Computed values

monoclinic TiV3Ga2 (#12) by r2SCAN -> mean Bader charge (Ti) 0.98 e, mean Bader charge (V) 0.32 e, mean Bader charge (Ga) -0.97 e
orthorhombic HfVAl (#74) by r2SCAN -> mean Bader charge (Hf) 0.97 e, mean Bader charge (V) -0.20 e, mean Bader charge (Al) -0.77 e
monoclinic RbMgHgBr5 (#15) by r2SCAN+rVV10 -> mean Bader charge (Rb) 0.86 e, mean Bader charge (Mg) 1.72 e, mean Bader charge (Hg) 0.71 e, mean Bader charge (Br) -0.66 e
tetragonal CaPb2Cl6 (#136) by r2SCAN+rVV10 -> mean Bader charge (Ca) 1.61 e, mean Bader charge (Pb) 1.37 e, mean Bader charge (Cl) -0.72 e
triclinic ZnIn2Te2Se2 (#1) by r2SCAN+rVV10 -> mean Bader charge (Zn) 0.69 e, mean Bader charge (In) 0.96 e, mean Bader charge (Te) -0.53 e, mean Bader charge (Se) -0.78 e
triclinic BaMn2(P2O7)2 (#2) by r2SCAN+U -> mean Bader charge (Ba) 1.72 e, mean Bader charge (Mn) 1.97 e, mean Bader charge (P) 3.87 e, mean Bader charge (O) -1.51 e
Os3AlSi2 (P4/mmm) by r2SCAN -> mean Bader charge (Os) -1.53 e, mean Bader charge (Al) 2.26 e, mean Bader charge (Si) 1.17 e
tetragonal Zr3Cu2Al (#123) by r2SCAN -> mean Bader charge (Zr) 1.08 e, mean Bader charge (Cu) -1.18 e, mean Bader charge (Al) -0.89 e
triclinic GeVTe3 (#2) by r2SCAN+rVV10 -> mean Bader charge (Ge) 0.31 e, mean Bader charge (V) 1.19 e, mean Bader charge (Te) -0.50 e
hexagonal HfNi5 (#191) by r2SCAN -> mean Bader charge (Hf) 1.81 e, mean Bader charge (Ni) -0.36 e
rhombohedral AgRhS2 (#166) by r2SCAN -> mean Bader charge (Ag) 0.31 e, mean Bader charge (Rh) 0.64 e, mean Bader charge (S) -0.48 e
monoclinic Ni4Zn5Ga (#12) by r2SCAN -> mean Bader charge (Ni) -0.31 e, mean Bader charge (Zn) 0.19 e, mean Bader charge (Ga) 0.30 e
hexagonal Ca2Mo3O8 (#186) by r2SCAN+U -> mean Bader charge (Ca) 1.61 e, mean Bader charge (Mo) 2.31 e, mean Bader charge (O) -1.27 e
triclinic Cd(N2H5)2(SO4)2 (#2) by r2SCAN+rVV10 -> mean Bader charge (Cd) 1.39 e, mean Bader charge (N) -0.80 e, mean Bader charge (H) 0.50 e, mean Bader charge (S) 4.06 e, mean Bader charge (O) -1.42 e
PuGa3 (R-3m) by r2SCAN -> mean Bader charge (Pu) 1.11 e, mean Bader charge (Ga) -0.37 e
triclinic C10H10ClCrNO3 (#2) by r2SCAN+rVV10 -> mean Bader charge (N) -1.37 e, mean Bader charge (H) 0.14 e, mean Bader charge (Cr) 2.09 e, mean Bader charge (C) 0.09 e, mean Bader charge (O) -0.81 e, mean Bader charge (Cl) -0.55 e
monoclinic CaGe2VO6 (#15) by r2SCAN+U -> mean Bader charge (Ca) 1.63 e, mean Bader charge (Ge) 2.44 e, mean Bader charge (V) 1.57 e, mean Bader charge (O) -1.35 e
orthorhombic Bi2CuSnS5 (#36) by r2SCAN -> mean Bader charge (Bi) 1.30 e, mean Bader charge (Cu) 0.57 e, mean Bader charge (Sn) 1.32 e, mean Bader charge (S) -0.90 e
triclinic CuIn3Se5 (#1) by r2SCAN+rVV10 -> mean Bader charge (Cu) 0.40 e, mean Bader charge (In) 1.10 e, mean Bader charge (Se) -0.74 e
orthorhombic SrFe3(PO4)3 (#74) by r2SCAN+U -> mean Bader charge (Sr) 1.72 e, mean Bader charge (Fe) 1.71 e, mean Bader charge (P) 3.87 e, mean Bader charge (O) -1.54 e
Pt2NiAl (I4/mmm) by r2SCAN -> mean Bader charge (Pt) -1.21 e, mean Bader charge (Ni) 0.26 e, mean Bader charge (Al) 2.17 e
orthorhombic Ta2NbPt3 (#51) by r2SCAN -> mean Bader charge (Ta) 1.17 e, mean Bader charge (Nb) 1.21 e, mean Bader charge (Pt) -1.18 e
tetragonal ZrAu (#123) by r2SCAN -> mean Bader charge (Zr) 1.44 e, mean Bader charge (Au) -1.44 e
monoclinic C4H12N2O13Si6 (#15) by r2SCAN+rVV10 -> mean Bader charge (N) -1.15 e, mean Bader charge (H) 0.22 e, mean Bader charge (Si) 3.35 e, mean Bader charge (C) 0.30 e, mean Bader charge (O) -1.67 e
C14H10CuN2O11Sr (P-1) by r2SCAN+rVV10 -> mean Bader charge (Sr) 1.72 e, mean Bader charge (Cu) 1.21 e, mean Bader charge (C) 0.66 e, mean Bader charge (O) -1.26 e, mean Bader charge (N) -1.31 e, mean Bader charge (H) 0.43 e
triclinic C32H26N2O2S4 (#2) by r2SCAN+rVV10 -> mean Bader charge (C) 0.08 e, mean Bader charge (H) 0.04 e, mean Bader charge (O) -1.19 e, mean Bader charge (N) -1.29 e, mean Bader charge (S) 0.30 e
langasite-type Sr3Al3NbSi2O14 by r2SCAN -> mean Bader charge (Sr) 1.68 e, mean Bader charge (Al) 2.57 e, mean Bader charge (Nb) 2.93 e, mean Bader charge (Si) 3.31 e, mean Bader charge (O) -1.59 e
rhombohedral Yb2Ni7 (#166) by r2SCAN -> mean Bader charge (Yb) 1.39 e, mean Bader charge (Ni) -0.40 e
rhombohedral K4PbF6 (#167) by r2SCAN -> mean Bader charge (K) 0.89 e, mean Bader charge (Pb) 1.51 e, mean Bader charge (F) -0.84 e
cubic YScCuGa (#216) by r2SCAN -> mean Bader charge (Y) 1.53 e, mean Bader charge (Sc) 1.47 e, mean Bader charge (Cu) -1.26 e, mean Bader charge (Ga) -1.74 e
orthorhombic Y2Ni3 (#71) by r2SCAN -> mean Bader charge (Y) 1.51 e, mean Bader charge (Ni) -1.00 e
tetragonal Hf2WRu5B2 (#127) by r2SCAN -> mean Bader charge (Hf) 1.76 e, mean Bader charge (W) 0.73 e, mean Bader charge (Ru) -0.70 e, mean Bader charge (B) -0.37 e